Calculated properties

With r²SCAN+rVV10, we obtain for C14H9MnO7 [P-1, #2] a me* of 24.00 mₑ.

Calculations on RbGaBr3 [C2/m, #12] with DFT-LDA yield a me* of 0.65 mₑ.

Calculations on Mg2Pt2Sn [Immm] with r²SCAN yield a C11 of 243 GPa, a C12 of 95.8 GPa, a C13 of 70.2 GPa, a C22 of 288 GPa, a C23 of 46.8 GPa and a C33 of 115 GPa.

With r²SCAN+U, we obtain for the (100) face of Sr2MnSi2O7 [P-42_1m, #113] (top layer O, then Sr, from the bulk band edges) a surface electron affinity (EA) of 2.2 eV.

With r²SCAN+rVV10 with HSE06 band edges, we obtain for a Cd-on-Zn antisite in ordered Cd0.25Zn0.75Se [P-4m2, #115] (site 2f at 0.5 0.5 0.26, in the growth that favours it most) a ΔEf(q = 0) with the Fermi energy at the VBM of 0.08 eV.

Calculations on Ta2Nb2CN [Imm2, #44] with PET-OMat-S (machine-learned potential) yield a compression modulus of 210 GPa.

With SevenNet-0 (machine-learned potential), we obtain for TiNiSi [P-62m, #189] a lowest zone-center optical phonon frequency (negative if imaginary) of 129.0 1/cm.

With HSE, we obtain for a Eu substitutional on Hf in melt-quenched amorphous Hf33.33O66.67 (remark: this method missed its lab check; a learned potential made the glass; only 2 of 5 sites gave a value) a spread (1σ) across sites of the vertical defect level above Ev for charge -1 to 0 of 0.02 eV.

With r²SCAN+rVV10 with HSE06 band edges, we obtain for SiO2(001) [P4_12_12] on top of HfO2(001) [Pbca] a valence band offset Ev(film) − Ev(substrate) of -0.182 eV and a conduction band offset Ec(film) − Ec(substrate) of 1.36 eV.

Calculations on GeTe2 [I-42d] with r²SCAN with spin–orbit coupling (remark: The undoped crystal's own electrons and holes change the coefficient by 10 μV/K or more up to 10¹⁹ per cm³ at 600 K and up to 10²⁰ at 900 K, and the second set's often at heavier doping and lower temperature too. Those values, of which some even have their sign reversed, hang on the gap, and on giving electrons and holes the same relaxation time. r2SCAN usually makes a gap too narrow. HSE06 gives these bands a gap of 0.61 eV) yield an intrinsic conductivity per unit relaxation time (σ/τ) at room temperature of 0.011 ×10¹⁸ per Ω m s, an intrinsic conductivity per unit relaxation time (σ/τ) at T = 600 K of 0.32 ×10¹⁸ per Ω m s and an intrinsic conductivity per unit relaxation time (σ/τ) at T = 900 K of 1.4 ×10¹⁸ per Ω m s.

With GGA-PBEsol, we obtain for VCo3 [P63/mmc] a formation energy per atom of -0.2 eV per atom.

Calculations on ScInPbBr6 [P312, #149] with WC (remark: without LO-TO splitting) yield a top zone-centre optical mode of 225 1/cm.